First-principles data

| formula | space group | case | observed | functional | remark | result |
|---|---|---|---|---|---|---|
| Sr5Mn5O13 | No. 83 | - | - | r2SCAN+U | - | bulk elastic modulus 134 GPa |
| rock-salt BaO | Fm-3m | +2.4% uniaxial strain along [001] | unstrained BaO (NaCl type, Fm-3m): smallest direct gap 3.98 eV (single crystal, 2 K, direct gap at X point) | DSH | - | calculated minimum direct band gap 4.575 eV |
| K2CoSe2 | Ibam | - | - | r2SCAN+rVV10 shifted to the HSE06 gap | - | static refractive index n(0) 1.98; clamped-ion dielectric permittivity ε(∞) 3.92; n(589 nm) 2.06; zero-frequency electronic birefringence Δn(0) 0.155; optical anisotropy Δn (589 nm) 0.201; Abbe no. 15 |
| SiO2 (silicon(IV) oxide) | No. 58 | - | - | HSE06 | - | cell parameter a 5.040 angstrom; b-axis lattice constant 8.847 angstrom; c-axis lattice parameter 8.706 angstrom |
| Mn2IrCo2PtGa2 | No. 115 | - | - | BEEF-vdW | - | average DOS within approximately ±0.4 eV of the Fermi level 0.430 states/eV per atom; spin polarization ratio near the Fermi energy 56.17 %; largest local spin magnetic moment μ_spin 3.267 μ_B |
| BaSrGe | Pnma | holes | - | r2SCAN + SOC | The undoped crystal's own electrons and holes change the coefficient by 10 μV/K or more up to 10¹⁸ per cm³ at 300 K, up to 10¹⁹ at 600 K and up to 10²⁰ at 900 K, and the second set's often at heavier doping and lower temperature too. Those values, of which some even have their sign reversed, hang on the gap, and on giving electrons and holes the same relaxation time. r2SCAN usually makes a gap too narrow. HSE06 gives these bands a gap of 0.36 eV | S at carrier concentration 1e+18 cm⁻³ and T = 600 K 22 uV/K; S at carrier concentration 1e+19 cm⁻³ and T = 600 K 228 uV/K; S at carrier concentration 1e+20 cm⁻³ and T = 600 K 126 uV/K |
| Co2FeF8 | Fmm2 | - | - | r2SCAN+U | - | largest sphere-integrated spin magnetisation 4.02 μ_B |
| Li2AgNbS4 | Pmn21 | - | - | r2SCAN | - | lithium electric field gradient (Vzz) 0.023 ×10²¹ V/m²; asymmetry parameter of the electric field gradient at Li 0.44; Li quadrupolar coupling magnitude 0.022 MHz; highest Li NQR frequency 0.011 MHz; silver electric field gradient (Vzz) 2.83 ×10²¹ V/m²; asymmetry parameter of the electric field gradient at Ag 0.28 |
| Nb4Fe4Ru4Al3Ga | No. 215 | - | - | PET-OMat-S (machine-learned potential) | without LO-TO splitting | highest Γ-point phonon frequency 360 cm⁻¹ |
| Tl2AgAl3F12 | No. 166 | - | - | r2SCAN | - | mean Tl Bader volume 30.4 Å^3; mean Ag Bader volume 18.6 Å^3; mean Al Bader volume 3.0 Å^3; mean F Bader volume 13.5 Å^3 |
| (H5O2)(BF4) | No. 14 | - | - | r2SCAN+rVV10 | - | elastic stiffness C46 0.4 GPa |
| Li10N3Cl | No. 187 | - | - | r2SCAN | - | ab-plane effective electron mass 0.41 m_e; conduction-band effective mass along c 0.38 m_e |
| MgPt6Al8 | No. 148 | - | - | r2SCAN | metallic, and in good metals electrons carry most of the heat | B/G ratio 2.04; longitudinal sound velocity vL 5.18 km/s; shear-wave speed cs 2.82 km/s; vm 3.15 km/s; Debye temperature 371 K; κph,min 0.94 W/m-K |
| C13H11NO5 | No. 2 | - | - | r2SCAN+rVV10 | - | energy above the ground-state hull 205 meV/atom; cohesive energy 5.19 eV atom⁻¹; ρ_calc 1.53 g cm⁻³ |
| amorphous C44B35Si21 at 2.629 g/cm³ | - | - | - | r2SCAN+rVV10 | a learned potential made the glass | Cahill minimum lattice thermal conductivity at room temperature 1.7 W/m-K; high-T Cahill-Watson-Pohl minimum thermal conductivity 3.1 W/m-K; longitudinal sound velocity vl 11.4 km/s; shear sound velocity 6.75 km/s |
| Bi2ZnB2O7 (bismuth zinc oxyborate) | No. 32 | - | static permittivity 18.5 (orthorhombic, single crystal, 298 K, component eps22, constant stress) | PBE0 | - | static dielectric constant 20.7 |